Simulation summary

| Crystal | Symmetry | Functional | Screening parameter μ [Å⁻¹] |
|---|---|---|---|
| CdRbAs | P6₃/mmc, hexagonal | a fit to the RPA's screening (on r2SCAN's bands) | 1.09 |